First-principles data

## rock-salt LaSe in Fm-3m
vdW-DF2 results
cell volume: 248.2 Å³
number of atoms in the cell: 8
volume per atom: 31.02 Å³